Computed values

When La5Si2HI (I4/mcm, tetragonal) is calculated with PBEsol, the volume of the conventional unit cell (36 atoms) is 914.4 Å³ and the volume per atom is 25.40 Å³.
When Sr2Sb2O2Se3 (C2/m, monoclinic) is calculated with PBE, the volume of the conventional unit cell (18 atoms) is 441.9 Å³ and the volume per atom is 24.55 Å³.
We ran r2SCAN on Cu2HgSnS4 (Aem2, orthorhombic) and found that its volume of the conventional unit cell (32 atoms) is 690.0 Å³ and its volume per atom is 21.56 Å³.
We ran r²SCAN+rVV10 on Rb2NaScBi2 (Ibam) and found that its volume of the conventional unit cell is 910.1 Å³, its number of atoms in the cell is 24 and its volume per atom is 37.92 Å³.
We ran r²SCAN+rVV10 on BeSiS3 (P42/mnm, tetragonal) and found that its volume of the conventional unit cell is 371.2 Å³, its number of formula units Z is 4 and its volume per atom is 18.56 Å³.
We ran SevenNet-0 (machine-learned potential) on LaCu4In (F-43m, cubic) and found that its volume of the conventional unit cell is 404.7 Å³ and its number of formula units Z is 4.
We ran PET-OMat-S (machine-learned potential) on Mn5Si (P-62m) and found that its volume of the conventional unit cell (6 atoms) is 66.06 Å³ and its volume per atom is 11.01 Å³.
When V3NbCo2 (P4/mmm, tetragonal) is calculated with PBEsol, the volume of the conventional unit cell (Z = 1) is 76.88 Å³ and the volume per atom is 12.81 Å³.